Calculated properties

formula  space group  case  method  result
Ca2Ag3AlSn4  C222  Ge substituting for Sn (site 3 of 3), 1 in 12  r²SCAN  lattice parameter along the a axis 6.222 Å; unit-cell parameter b 6.260 Å; unit-cell edge length c 12.24 Å; mean dopant–neighbour distance over the 5 closest atoms 2.615 Å; per-atom volume change ΔV/V0 -1.423 %
monoclinic ordered K0.5Na0.5AsO3  C2/c  -  r²SCAN  conduction-band effective mass at 7° from the c axis 0.48 m_0; electron effective mass me* along the b direction 0.60 m_0; electron eff. mass (7° off the (100) normal) 0.63 m_0